DFT results

BaGa(BO3)F2 [P6_3/m] by r2SCAN meta-GGA => unit-cell volume 198.7 Å³, number of atoms in the cell 16
La2O3 (lanthanum oxide) [Pbcn] by r2SCAN meta-GGA => unit cell volume 345.0 Å³, number of atoms in the cell 20, volume per atom 17.25 Å³
In3AlGa2Sb6 (indium aluminum gallium antimonide) [P31m] by AM05 => unit-cell volume 383.1 Å³, number of atoms in the cell 12
cubic K2SnCl6 [Fm-3m] by DFT (PBEsol) => cell volume V 975.9 Å³, number of formula units Z 4, volume per atom 27.11 Å³
CuAu-ordered Ga0.5Al0.5N by PET-OMAD-S (machine-learned potential) => unit-cell volume 43.71 Å³, number of atoms in the cell 4
Sc2Co4SnGe (scandium cobalt tin germanide) [P4/nmm] by HISS (remark: doubtful) => cell volume V 246.6 Å³, number of formula units Z 2
Y3Sc2BN6 [P3m1] by PET-OMat-S (machine-learned potential) => volume of the unit cell 144.8 Å³, number of atoms in the cell 12
Ru4Rh [I4/m] by SevenNet-l3i5 (machine-learned potential) => cell volume (Z = 2) 139.6 Å³, volume per atom 13.96 Å³